CaGe4O9 (space group C2)
functional: r2SCAN meta-GGA
cell volume (28 atoms): 339.4 Å³
volume per atom: 12.12 Å³

intermetallic Np₂Pd₂In (space group P4/mbm, No. 127)
functional: DFT (PBEsol)
remark: not the ground state
cell volume (10 atoms): 212.5 Å³
volume per atom: 21.25 Å³

intermetallic MnPb₄ (space group Im3̄m, No. 229)
functional: MACE-MPA-0 (machine-learned potential)
cell volume (10 atoms): 307.2 Å³

magnesium beryllium zinc sulfide Mg₃BeZn₂S₆ (space group Cm, No. 8)
functional: DFT (PBEsol)
cell volume: 477.3 Å³
number of formula units Z: 2
volume per atom: 19.89 Å³